At the r²SCAN with HSE06 band edges level, K on Ba's site in BaSnF6 (R-3) (in the growth that favours it most) (remark: further charges may be stable) shows a formation energy with Fermi level at valence band top (charge +1) of 1.90 eV, a formation energy with Fermi level at valence band top (charge 0) of 1.14 eV and a formation energy with Fermi level at valence band top (charge -1) of 3.40 eV.
At the r²SCAN with HSE06 band edges level, the O vacancy (V_O) in InLa3O6 (Cmc21) (8b position, fractional coordinates 0.16, 0.01, 0.27, optimal growth conditions for forming the defect) (remark: further charges may be stable) shows a formation energy with Fermi level at valence band top (charge +2) of -4.27 eV, a formation energy with Fermi level at valence band top (charge +1) of -0.82 eV and a formation energy with Fermi level at valence band top (charge 0) of 2.72 eV.
At the r²SCAN with HSE06 band edges level, P substituting for Si (P_Si) in monoclinic Cu2SiS3 (growth conditions giving the lowest defect formation energy) shows a formation energy with Fermi level at valence band top (charge -1) of 3.42 eV.
According to r²SCAN with HSE06 band edges, Hf vacancy in Li2HfO3 (C2/c) (in the growth that favours it most) has a formation energy with Fermi level at valence band top (charge +4) of 2.71 eV, a formation energy with Fermi level at valence band top (charge +3) of 3.50 eV, a formation energy with Fermi level at valence band top (charge +1) of 5.46 eV, a formation energy with Fermi level at valence band top (charge 0) of 6.54 eV, a formation energy with Fermi level at valence band top (charge -1) of 8.14 eV and a formation energy with Fermi level at valence band top (charge -2) of 9.96 eV.
At the r²SCAN with HSE06 band edges level, a native Ca interstitial (Ca_i) in Ca3SiO (Imma) (growth conditions giving the lowest defect formation energy) (remark: further charges may be stable) shows a formation energy with Fermi level at valence band top (charge +2) of 3.79 eV, a formation energy with Fermi level at valence band top (charge +1) of 4.37 eV and a formation energy with Fermi level at valence band top (charge 0) of 4.96 eV.
At the r²SCAN+rVV10 with HSE06 band edges level, N on As's site in BaGe2As2 (P42mc) (in the growth that favours it most) shows a formation energy with Fermi level at valence band top (charge 0) of 1.67 eV.
According to r²SCAN+rVV10 with HSE06 band edges, a native Cd interstitial (Cd_i) in CdHgS2 (Pmn21) (growth conditions giving the lowest defect formation energy) (remark: further charges may be stable) has a formation energy with Fermi level at valence band top (charge +2) of -0.20 eV, a formation energy with Fermi level at valence band top (charge +1) of 1.01 eV and a formation energy with Fermi level at valence band top (charge 0) of 2.25 eV.
According to r²SCAN+rVV10 with HSE06 band edges, Se substituting for S (Se_S) in HfS3 (P21/m) (Wyck. 2e, frac. coords 0.62 0.25 0.83, defect's lowest-energy growth limit) has a formation energy with Fermi level at valence band top (charge +1) of 0.39 eV, a formation energy with Fermi level at valence band top (charge 0) of 0.14 eV, a formation energy with Fermi level at valence band top (charge -1) of 2.18 eV and a formation energy with Fermi level at valence band top (charge -2) of 4.44 eV.